Simulation summary

* BiAlO4 (Cmmm): r²SCAN number of electrons in occupied 2p states per O atom 5.0, DOS-weighted average of E − E_VBM over occupied O 2p states -2.73 eV
* Zn3RuBa (Imma): r²SCAN volume-normalized absorption cross section of a small nanosphere in water (400–700 nm) 24 μm²/μm³, volume-normalized absorption cross section of a small nanosphere in water (700–1350 nm) 7.3 μm²/μm³
* Fm-3m HfO2(110) on F-43m GaSb(110): r²SCAN+rVV10 with HSE06 band edges valence band offset (HfO2 relative to GaSb) -3.57 eV, conduction band offset (HfO2 relative to GaSb) 1.25 eV
* AuRuF7 (Pnma): r²SCAN+rVV10 (remark: the magnetic order is undecided) maximum local moment m_max 1.52 Bohr magnetons, saturation magnetisation μ_0M_s 0.17 T, energy advantage of parallel spin alignment over the best alternative arrangement 0.0 meV per magnetic atom